{"compound": "Mn2PuO6", "space_group": "Pnnm", "method": "r2SCAN+U", "other spins edge below the valence band top [eV]": 1.25, "other spins edge above the conduction band bottom [eV]": 1.56}
{"compound": "V2Se", "space_group": "C2/m", "system": "(201) surface, ending in Se over V and V", "method": "DFT-r2SCAN", "moment within spheres of topmost atoms (V) [μB]": 1.72}